## PbLiSeF [P4/nmm, tetragonal]
DFT (r2SCAN) results
volume of the conventional unit cell: 153.0 Å³
number of formula units Z: 2

## B-type Y$_{2}$O$_{3}$
r2SCAN+rVV10 results
volume of the conventional unit cell (30 atoms): 408.9 Å³

## CaGeO [P4/nmm, tetragonal]
DFT (r2SCAN) results
volume of the conventional unit cell: 100.2 Å³
number of formula units Z: 2

## Ru2RhAl4 [R-3m]
LAK results
volume of the conventional unit cell (hexagonal axes, Z = 3): 316.3 Å³
volume per atom: 15.06 Å³

## MoNi$_{2}$ [I4/mmm, tetragonal]
DFT (r2SCAN) results
volume of the conventional unit cell: 72.64 Å³
number of atoms in the cell: 6

## KNaMgZnP$_{2}$ [Pmm2, orthorhombic]
DFT (r2SCAN) results
volume of the conventional unit cell: 132.6 Å³
number of formula units Z: 1
volume per atom: 22.10 Å³

## HfSiCSn [Pmm2]
vdW-DF-cx results
volume of the conventional unit cell (4 atoms): 73.19 Å³

## post-perovskite Al$_{2}$O$_{3}$
DFT (r2SCAN) results
volume of the conventional unit cell (20 atoms): 163.4 Å³
volume per atom: 8.170 Å³

## rutile SnO2 [P42/mnm]
PBEsol+U results
volume of the conventional unit cell: 72.84 Å³
number of formula units Z: 2
volume per atom: 12.14 Å³

## AlAsO$_{4}$ [I$\bar{4}$, tetragonal]
SevenNet-0 (machine-learned potential) results
volume of the conventional unit cell (12 atoms): 203.9 Å³
volume per atom: 16.99 Å³

## GaBSb$_{2}$ [R3m, rhombohedral]
DFT-PBEsol results
volume of the conventional unit cell (hexagonal axes): 275.1 Å³
number of formula units Z: 3

## fluorite-type CoSi$_{2}$
DFT (LDA) results
volume of the conventional unit cell (Z = 4): 146.7 Å³

## InS [Pnnm, orthorhombic]
DFT (r2SCAN) results
volume of the conventional unit cell (Z = 4): 199.0 Å³

## CaAuInO4 [C2/c]
DFT (r2SCAN) results
volume of the conventional unit cell: 771.1 Å³
number of formula units Z: 8

## MoRhPt [Imm2, orthorhombic]
DFT (r2SCAN) results
volume of the conventional unit cell (6 atoms): 88.02 Å³

## ZrTiNbN$_{3}$ [Imm2, orthorhombic]
PET-OMAD-S (machine-learned potential) results
volume of the conventional unit cell: 126.7 Å³
number of formula units Z: 2

## ordered Al$_{0.25}$Ga$_{0.75}$As [Pm$\bar{3}$m, cubic]
DFT-PBEsol results
volume of the conventional unit cell (8 atoms): 148.0 Å³
volume per atom: 18.51 Å³

## CoAgSn$_{2}$ [P$\bar{3}$m1, trigonal]
DFT-PBEsol results
volume of the conventional unit cell: 76.40 Å³
number of formula units Z: 1
volume per atom: 19.10 Å³

## K$_{4}$PdSn$_{4}$ [C2/c, monoclinic]
DFT-PBE results
volume of the conventional unit cell: 1311 Å³
number of formula units Z: 4

## ReO3-type CaZrF$_{6}$
PET-MAD-S 1.6+D3(BJ) (machine-learned potential) results
volume of the conventional unit cell: 617.9 Å³
number of atoms in the cell: 32

## Nb2SiSe2 [P63/mmc]
DFT (r2SCAN) results
volume of the conventional unit cell: 200.0 Å³
number of formula units Z: 2

## Sc$_{6}$InGa$_{2}$S$_{3}$ [C2/m, monoclinic]
DFT-PBEsol results
volume of the conventional unit cell: 459.1 Å³
number of atoms in the cell: 24

## rock-salt YP
r2SCAN+rVV10 results
volume of the conventional unit cell: 181.9 Å³
number of atoms in the cell: 8

## Ca$_{4}$MgAl$_{10}$C$_{10}$ [P$\bar{3}$m1, trigonal]
DFT (r2SCAN) results
volume of the conventional unit cell: 316.0 Å³
number of formula units Z: 1
volume per atom: 12.64 Å³